Simulation summary

According to r²SCAN, Ru2GaSb (Fm-3m, No. 225) has a unit cell volume of 241.3 Å³, a number of formula units Z of 4 and a volume per atom of 15.08 Å³.
According to PET-MAD-S 1.6 (machine-learned potential), GaAl3P2Sb2 (R3m) has a unit cell volume (hexagonal axes) of 593.9 Å³ and a number of formula units Z of 3.
At the PET-OMat-S (machine-learned potential) level, In2Ga3As3P2 (R3m, No. 160) shows a unit cell volume (hexagonal axes) of 746.7 Å³, a number of formula units Z of 3 and a volume per atom of 24.89 Å³.
According to r²SCAN, PtAlGe (F-43m, No. 216) has a unit cell volume (12 atoms) of 208.2 Å³.